Task: estimate the BEEF-vdW result for Sr2Ag2PSb [P-6m2] (+1.5% biaxial strain in the (10-10) plane).
Answer: density of electronic states g(E) within roughly 0.2 eV on either side of the Fermi level 0.039 states/eV per atom

Q: What does r2SCAN give for Ba$_{2}$Sr$_{3}$Mg$_{3}$ [Immm]?
A: The logarithmic derivative of the magnetic moment with respect to volume is 0.34 and the B is 14.4 GPa.